Simulation summary

CrMo$_4$Si$_3$ (I4/mcm, #140), (100) biaxial strain, ε = +0.5% by GAM -> electronic density of states near the Fermi level (within about 0.4 eV) 0.739 states/eV per atom
AgBa$_6$Se$_2$I$_3$ (C2/m, #12) by r2SCAN+rVV10 -> EFG tensor eigenvalue V$_{zz}$ for Ag -0.46 ×10²¹ V/m², (V$_{xx}$ − V$_{yy}$)/V$_{zz}$ at the Ag site 0.13, EFG tensor eigenvalue V$_{zz}$ for Se 2.11 ×10²¹ V/m², (V$_{xx}$ − V$_{yy}$)/V$_{zz}$ at the Se site 0.01
C10H18N8S2 (C2/c) by r2SCAN+rVV10 -> average electron effective mass 2.70 mₑ
Mg5Si2O8F2 (P21/c) by HSE -> calculated band gap 7.02 eV
CdTbCsSe$_3$ (Cmcm, #63) by r2SCAN and r2SCAN+rVV10 -> total (electronic + ionic) dielectric constant 11.4
AlInF$_4$ (C2/c, #15) by r²SCAN -> c-axis hole effective mass 0.58 mₑ, hole effective mass along the b axis 1.4 mₑ
SnRuCa$_4$ (C2/c, #15) by r²SCAN -> magnetization 0.040 T, spin polarization of the density of states at the Fermi level 48 %
Na2ZnGa3F12 (P-1) by r²SCAN -> E$_{form}$ -2.73 eV per atom
Mg15In4Sn (P4/mmm) by r²SCAN (remark: metallic, and in good metals electrons carry most of the heat) -> Pugh's ratio B/G 1.91, longitudinal sound velocity 4.68 km s⁻¹, S-wave velocity V$_S$ 2.60 km s⁻¹, average acoustic velocity 2.90 km s⁻¹, Debye temperature θ$_D$ 307 K, minimal lattice thermal conductivity (k$_{min}$) 0.70 W/mK
boron nitride (F-43m, #216), hydrogen–hydrogen defect pair (H$_\text{i}$–H$_\text{i}$) by HSE -> spin magnetic moment in the +2 charge state 0 μB, spin magnetic moment in the 0 charge state 0 μB
Rh$_3$Li (Imm2, #44) by r²SCAN -> shear modulus μ 92 GPa, modulus of elasticity 240 GPa
quartz-type germanium oxide, phosphorus–vacancy defect pair (P$_\text{Ge}$–V$_\text{O}$) by HSE -> spin magnetic moment in the +1 charge state 0 μB, spin magnetic moment in the -1 charge state 0 μB
IrNi$_2$Sc$_3$ (P-3m1, #164) by r²SCAN -> net μ$_{spin}$ (SOC) 0.16 μB per formula unit
Pt2Si3 (P63/mmc), at 8 GPa by r²SCAN -> atomic volume 15.3 Å^3/atom
Bi$_2$Al$_2$Ca (P6$_3$/mmc, #194), constrained to the CaIn$_2$Bi$_2$ lattice by HSE -> elastic modulus C$_{44}$ 17.33 GPa, Hill-averaged Poisson ratio 0.167, polycrystalline longitudinal sound velocity 3.197 km s⁻¹, transverse sound velocity v$_t$ of the polycrystalline aggregate 2.022 km s⁻¹, Debye temperature from elastic constants 203.5 K
YCu3O2(SeO3)2Cl (Pmmn), at 300 K by r²SCAN -> κ$_{lat}$ (a axis) 1.4 W/mK, phonon thermal conductivity along b 1.5 W/mK, κ$_{lat}$ (c axis) 0.84 W/mK